First-principles data

| Formula | Space group | Functional | Result |
|---|---|---|---|
| triclinic SrNb(BO₃)₂ | P-1 | r2SCAN | site moments (Nb) 0.48 μB |
| triclinic Na₂PdIrF₈ | P-1 | r2SCAN | magnetisation 0.070 T |